Calculated properties

* K2TlPaTe4 [P2/m, no. 10]: r2SCAN+rVV10 E above hull 13 meV atom⁻¹, cohesive energy per atom 3.65 eV/atom, volumetric mass density 5.66 g/cm³, ΔEf with SOC -1.015 eV/atom
* AlPN2 [P-4m2], on the lattice of AlBN2: TPSS density of states within about 0.2 eV of the Fermi energy 0.357 states/eV per atom, ⟨vF⟩ 5.995 10⁵ m/s